Simulation summary

Task: estimate the DFT (r2SCAN) result for RbNbO$_{3}$ (rubidium niobate) [Cc].
Answer: unit cell volume 620.4 Å³ and number of formula units Z 8

Q: What does HSE06+D3 give for HfS$_{2}$ (hafnium(IV) sulfide) [R$\bar{3}$m]?
A: The unit cell volume (hexagonal axes, Z = 6) is 413.5 Å³ and the volume per atom is 22.97 Å³.

Task: estimate the DFT (r2SCAN) result for ILu$_{3}$O$_{4}$ [Cmcm].
Answer: unit cell volume 496.0 Å³ and number of atoms in the cell 32

Task: estimate the DFT (r2SCAN) result for BiF$_{6}$Zn [R$\bar{3}$].
Answer: unit cell volume (hexagonal axes) 369.8 Å³ and number of atoms in the cell 24

Task: estimate the DFT (PBEsol) result for IrMnP$_{8}$ [P$\bar{1}$].
Answer: unit cell volume 146.7 Å³ and number of atoms in the cell 10

Q: What does SevenNet-0 (machine-learned potential) give for Nb3VO8 [Cmmm] (remark: not the ground state)?
A: The unit cell volume (24 atoms) is 291.6 Å³.

Q: What does DFT (PBEsol) give for Ag$_{2}$BaY [P4/mmm]?
A: The unit cell volume is 107.8 Å³ and the number of atoms in the cell is 4.

Task: estimate the r²SCAN+rVV10 result for LiBeF$_{3}$ (lithium trifluoroberyllate) [R$\bar{3}$].
Answer: unit cell volume (hexagonal axes) 1073 Å³ and number of formula units Z 18

Q: What does DFT (PBE) give for double perovskite barium yttrium niobate?
A: The unit cell volume (Z = 4) is 615.8 Å³.

Task: estimate the PET-MAD-S 1.6+D3(BJ) (machine-learned potential) result for Cd$_{3}$S$_{4}$Zn [P$\bar{4}$3m].
Answer: unit cell volume 187.2 Å³ and number of formula units Z 1

Q: What does hybrid DFT (HSE06) give for BaCsF$_{6}$Y [R3]?
A: The unit cell volume (hexagonal axes, Z = 3) is 767.3 Å³.

Q: What does CHGNet 0.3.0 (machine-learned potential) give for orthorhombic O$_{4}$SnW?
A: The unit cell volume is 346.7 Å³ and the number of atoms in the cell is 24.

Q: What does DFT (r2SCAN) give for YHf2F11 [Ibam]?
A: The unit cell volume is 804.7 Å³ and the number of formula units Z is 4.

Task: estimate the DFT (r2SCAN) result for LiCu2AgZrSe4 [P-42m].
Answer: unit cell volume (Z = 1) 208.0 Å³

Task: estimate the SevenNet-l3i5 (machine-learned potential) result for NaLiTa2O6 [R3].
Answer: unit cell volume (hexagonal axes, 30 atoms) 373.9 Å³

Q: What does PET-OMAD-S (machine-learned potential) give for Al$_{6}$As$_{3}$In$_{2}$P$_{5}$ [P3m1]?
A: The unit cell volume is 360.5 Å³, the number of formula units Z is 1 and the volume per atom is 22.53 Å³.